Calculations on BeCdTe<sub>2</sub> in Pna2<sub>1</sub> with r2SCAN+rVV10 yield a m*<sub>h</sub>,a of 0.48 mₑ, an effective hole mass parallel to b of 0.66 mₑ and an effective hole mass along the crystallographic c axis of 1.1 mₑ.
With r2SCAN+rVV10, we obtain for Cl<sub>2</sub>CsLi in C2/c a m<sub>h</sub>* along [101] of 2.4 mₑ, a m*<sub>h</sub> (17° off [10−1]) of 12 mₑ and an effective hole mass parallel to b of 34 mₑ.
Calculations on corundum-type Mg<sub>4</sub>Nb<sub>2</sub>O<sub>9</sub> with r2SCAN yield a basal-plane hole effective mass of 2.6 mₑ and an effective hole mass along the crystallographic c axis of 7.6 mₑ.
Calculations on K3Li2RhF9 in P-3m1 with r2SCAN yield a basal-plane hole effective mass of 12 mₑ.
With r2SCAN+U, we obtain for Cs<sub>2</sub>F<sub>8</sub>Ni<sub>3</sub> in C2/m a m*<sub>h</sub> (18° off [10−1]) of 23 mₑ and a m*<sub>h</sub> (31° off [101]) of 44 mₑ.
With r2SCAN, we obtain for strontium metaborate in Cccm a m*<sub>h</sub>,a of 1.3 mₑ, an effective hole mass parallel to b of 4.7 mₑ and an effective hole mass along the crystallographic c axis of 4.8 mₑ.
With r2SCAN+U+rVV10, we obtain for TlCoScCl6 in C2 an effective mass of holes at 18° to the c-axis of 0.91 mₑ, an effective hole mass parallel to b of 2.2 mₑ and a hole mass 18° off the bc-plane normal of 3.4 mₑ.
With r2SCAN+U+rVV10, we obtain for AgCl<sub>5</sub>FeK in C2/c an effective hole mass along the crystallographic c axis of 1.1 mₑ, an effective hole mass parallel to b of 15 mₑ and a m<sub>h</sub>* (⊥ bc plane) of 22 mₑ.
With r2SCAN, we obtain for KAgNpS3 in Cmcm a m*<sub>h</sub>,a of 2.0 mₑ, an effective hole mass along the crystallographic c axis of 2.3 mₑ and an effective hole mass parallel to b of 14 mₑ.
With r2SCAN+rVV10, we obtain for C<sub>4</sub>H<sub>8</sub>Br<sub>2</sub>N<sub>4</sub> in P2<sub>1</sub>/c a hole mass 2° off the bc-plane normal of 17 mₑ and an effective hole mass parallel to b of 43 mₑ.
With r2SCAN+rVV10, we obtain for C<sub>24</sub>H<sub>20</sub>AsI in I-4 a basal-plane hole effective mass of 22 mₑ.
With r2SCAN+rVV10, we obtain for P<sub>2</sub>Se<sub>6</sub>Si in R3 a basal-plane hole effective mass of 1.3 mₑ and an effective hole mass along the crystallographic c axis of 8.8 mₑ.